First-principles data

formula & space group & functional & result \\
\hline
ZrMo4C4 & C2/m, monoclinic & PBE0 & cell volume 211.7 Å³; number of atoms in the cell 18; volume per atom 11.76 Å³ \\
Ta4SeS7 & P-3m1 & r²SCAN+rVV10 & cell volume 475.4 Å³; number of formula units Z 2; volume per atom 19.81 Å³ \\
NbAuAl & I4mm, tetragonal & DFT (PBEsol) & cell volume (Z = 2) 97.78 Å³ \\
ilmenite-type ZnSnO3 & - & rigid-ion Morse (force field) & cell volume (hexagonal axes) 336.6 Å³; number of formula units Z 6 \\
ScGa2AlO6 & R3 & MACE-MPA-0 (machine-learned potential) & cell volume (hexagonal axes) 304.4 Å³; number of formula units Z 3 \\
Pb5Bi2Se8 & P-3m1, trigonal & r²SCAN+rVV10 & cell volume (15 atoms) 433.9 Å³ \\
RbHI2 & C2/c & rVV10 & cell volume 641.1 Å³; number of formula units Z 4; volume per atom 40.07 Å³ \\
Ti2GeSi3 & P4/mmm & hybrid DFT (HSE06) & cell volume 173.9 Å³; number of formula units Z 2 \\
CoSCl8 & P1 & DFT (r2SCAN) & cell volume 1029 Å³; number of atoms in the cell 40 \\
V5Ga2C3 & R-3m, rhombohedral & DFT (r2SCAN) & cell volume (hexagonal axes) 336.0 Å³; number of atoms in the cell 30 \\
Zr4TcB2As & I4/mcm, tetragonal & DFT (r2SCAN) & cell volume 509.1 Å³; number of atoms in the cell 32; volume per atom 15.91 Å³ \\
WHfTe2S2 & Cm, monoclinic & rVV10 & cell volume (12 atoms) 291.3 Å³ \\
BaCuNbSe4 & C2, monoclinic & r²SCAN+rVV10 & cell volume (28 atoms) 783.4 Å³; volume per atom 27.98 Å³ \\
Fe2WO6 & Pbcn, orthorhombic & r²SCAN+U & cell volume 381.2 Å³; number of formula units Z 4 \\
Fe7Al3 & C2/m & r²SCAN+rVV10 & cell volume (Z = 2) 244.0 Å³; volume per atom 12.20 Å³ \\
BaTiIrGa & F-43m, cubic & PET-OMAD-S (machine-learned potential) & cell volume (16 atoms) 302.4 Å³ \\